Computed values

According to r2SCAN, with independent particles, ZrTi3N4 (Cmmm, orthorhombic) has a k (film, λ = 365 nm) of 0.80 and an index of refraction of the film at 365 nm of 2.14.

According to r2SCAN, with independent particles, HfIr3H (R3m, rhombohedral) has a k (film, λ = 365 nm) of 2.87 and an index of refraction of the film at 365 nm of 4.19.

According to r2SCAN, with independent particles, Sc5Zr3N8 (R-3m) has a k (film, λ = 365 nm) of 0.66 and an index of refraction of the film at 365 nm of 2.56.